Na4Zn3As3O12Cl (P-43n) by r²SCAN, static, by perturbation theory => powder-averaged static d 0.74 pm/V, largest static d for like polarisations 1.01 pm/V